Computed values

PBE+U gives Sr3MnTaO7 (space group Aea2) a unit cell volume of 676.3 Å³ and a number of formula units Z of 4.
r2SCAN meta-GGA predicts that SrTe2 (space group I4/mcm) has a unit cell volume of 422.8 Å³, a number of formula units Z of 4 and a volume per atom of 35.23 Å³.